r2SCAN meta-GGA predicts that ZnB4P4 in R-3m has a volume of the unit cell (hexagonal axes) of 343.2 Å³, a number of atoms in the cell of 27 and a volume per atom of 12.71 Å³.

HSE06 hybrid DFT predicts that Al2Te3 in P31 has a cell volume (Z = 3) of 484.8 Å³ and a volume per atom of 32.32 Å³.

PET-OMAD-S (machine-learned potential) gives Y3Ir in Pnma a conventional cell volume of 414.9 Å³ and a number of formula units Z of 4.

DFT (PBEsol) predicts that V2In in I4/mmm has a unit-cell volume of 93.27 Å³, a number of atoms in the cell of 6 and a volume per atom of 15.54 Å³.

DFT (PBEsol) gives cubic monocalcium silicate perovskite a cell volume (5 atoms) of 45.52 Å³.

r2SCAN meta-GGA predicts that CdMgZnS3 in Cc has a unit cell volume of 537.6 Å³ and a number of formula units Z of 4.

r2SCAN+U predicts that CsFeSiO4 in P31c has a unit cell volume (Z = 2) of 241.1 Å³ and a volume per atom of 17.22 Å³.

DFT (PBE) predicts that K2MgSnF6 in C2/m has a conventional cell volume of 324.7 Å³ and a number of atoms in the cell of 20.